Computed values

Within EAM (force field), Ta$_4$Mo$_3$ (I4/mmm, no. 139) is found to have a unit cell volume (Z = 2) of 236.7 Å³.

B$_4$NAs$_3$ (Amm2, no. 38) was studied in HSE06, where its unit cell volume (16 atoms) equals 185.3 Å³ and its volume per atom equals 11.58 Å³.

Within PET-OMAD-S (machine-learned potential), Ti3Ta3Ru4Cu2 (P-3m1) is found to have a unit cell volume (Z = 1) of 176.2 Å³ and a volume per atom of 14.69 Å³.

Within HSE06+D3(BJ), TlIn$_3$H$_4$Se$_4$ (P1, no. 1) is found to have a unit cell volume of 280.2 Å³ and a number of formula units Z of 1.

CaAl6 (P42/mnm) was studied in r2SCAN, where its unit cell volume (14 atoms) equals 270.6 Å³ and its volume per atom equals 19.33 Å³.

Within r²SCAN+rVV10, YTe$_2$S (Cmcm, no. 63) is found to have a unit cell volume (Z = 4) of 427.8 Å³.

Within PBE, PtSi (platinum monosilicide) (P2$_1$3, no. 198) is found to have a unit cell volume of 122.3 Å³ and a number of formula units Z of 4.

ordered NiTe$_{0.5}$Se$_{1.5}$ (Pm, no. 6) was studied in rev-vdW-DF2, where its unit cell volume equals 114.5 Å³ and its number of atoms in the cell equals 6.

Within r2SCAN, Ti$_2$NbSi (P4$_2$/n, no. 86) is found to have a unit cell volume (Z = 8) of 529.9 Å³ and a volume per atom of 16.56 Å³.

Within PBEsol, In4Hf2WO12 (P1) is found to have a unit cell volume (Z = 1) of 230.4 Å³ and a volume per atom of 12.12 Å³.

Within rigid-ion Morse (force field), MgCr2O4 (Cmc21) is found to have a unit cell volume (Z = 4) of 267.3 Å³.

K2MnBH6 (P-3m1) was studied in r2SCAN, where its unit cell volume (10 atoms) equals 107.7 Å³.

Ti$_4$Al$_2$CN (P$\bar{3}$1m, no. 162) was studied in r2SCAN, where its unit cell volume equals 323.2 Å³, its number of formula units Z equals 3 and its volume per atom equals 13.47 Å³.

Within r2SCAN, CaLaZn(PO$_4$)F$_4$ (I$\bar{4}$, no. 82) is found to have a unit cell volume (24 atoms) of 305.8 Å³.

Within MACE-MPA-0 (machine-learned potential), Sr$_2$Zn$_3$ (Immm, no. 71) is found to have a unit cell volume (Z = 2) of 269.9 Å³.

Within PBEsol, TiAuAl (Cmcm, no. 63) is found to have a unit cell volume of 191.3 Å³ and a number of atoms in the cell of 12.

Within r²SCAN+U, Cs$_2$Co$_2$O$_5$ (Cmc2$_1$, no. 36) is found to have a unit cell volume (Z = 4) of 750.2 Å³.

FeCo$_4$Pd (P3m1, no. 156) was studied in r2SCAN, where its unit cell volume (6 atoms) equals 70.73 Å³ and its volume per atom equals 11.79 Å³.

Within PBEsol, SrNiSi2 (R3m) is found to have a unit cell volume (hexagonal axes) of 226.7 Å³, a number of atoms in the cell of 12 and a volume per atom of 18.89 Å³.

Within r2SCAN, Cu2TlAlSe4 (Aem2) is found to have a unit cell volume of 759.3 Å³ and a number of formula units Z of 4.

Ba$_2$MgMoO$_6$ (P$\bar{3}$m1, no. 164) was studied in r²SCAN+U, where its unit cell volume (10 atoms) equals 148.4 Å³.

Th$_2$Ni$_3$S$_2$ (R$\bar{3}$m, no. 166) was studied in r2SCAN, where its unit cell volume (hexagonal axes, 21 atoms) equals 432.6 Å³.

Within MACE-MPA-0 (machine-learned potential), LaAl$_6$ (Pm$\bar{3}$m, no. 221) is found to have a unit cell volume (7 atoms) of 219.7 Å³.

Within PBEsol, ordered Sc$_{0.75}$In$_{0.25}$N (Pmmm, no. 47) is found to have a unit cell volume (8 atoms) of 92.09 Å³.